AM05 predicts that NbP in I41md has a cell volume of 124.2 Å³ and a number of formula units Z of 4.
GGA-PBEsol predicts that Li2CaRu3P3 in P4/nmm, no. 129 has a cell volume (Z = 2) of 291.2 Å³.
HSE gives VMn2 in I4/mmm, no. 139 a cell volume (6 atoms) of 67.05 Å³.
LDA predicts that NbWO4 in P-421m, no. 113 has a cell volume (12 atoms) of 134.5 Å³.
GFN1-xTB (tight binding) predicts that Ga8As7Sb in I-42m, no. 121 has a cell volume (32 atoms) of 790.2 Å³.
HSE predicts that Li4Cr3MoO8 in R-3m, no. 166 has a cell volume (hexagonal axes) of 432.0 Å³ and a number of atoms in the cell of 48.
LDA predicts that phi-AgIn2 in I4/mcm, no. 140 has a cell volume (12 atoms) of 251.5 Å³.
PBE+U predicts that Co2TaNbO8 in C2/m, no. 12 has a cell volume of 572.6 Å³, a number of atoms in the cell of 48 and a volume per atom of 11.93 Å³.
revPBE+D3 predicts that jeppeite (K2Ti6O13) has a cell volume of 535.5 Å³ and a number of atoms in the cell of 42.
r²SCAN gives Zr6TiAl5 in Immm a cell volume (24 atoms) of 466.8 Å³.
PBE+D3(BJ) gives AlB3N4 in Imm2 a cell volume of 156.4 Å³, a number of atoms in the cell of 16 and a volume per atom of 9.772 Å³.
r²SCAN predicts that La2YAlO6 in P4/mmm, no. 123 has a cell volume of 134.0 Å³, a number of atoms in the cell of 10 and a volume per atom of 13.40 Å³.